rhombohedral Ag3Au2Sn in R32 by r2SCAN → conventional cell volume (hexagonal axes, Z = 3) 329.2 Å³, volume per atom 18.29 Å³
W2Mn3B5 in Amm2 by r2SCAN → unit cell volume (Z = 4) 374.8 Å³